[HISS] SnSc5ZrMg (space group Amm2, orthorhombic): volume of the conventional unit cell (Z = 2) = 375.5 Å³, volume per atom = 23.47 Å³
[hybrid DFT (HSE06)] CrOs3 (space group Pmmn): volume of the conventional unit cell = 105.7 Å³, number of atoms in the cell = 8
[DFT (r2SCAN)] Be3N4Te (space group I-42m): volume of the conventional unit cell (16 atoms) = 145.8 Å³, volume per atom = 9.110 Å³
[r²SCAN+rVV10] Tl2Ce2US6 (space group C2/m): volume of the conventional unit cell (Z = 2) = 656.9 Å³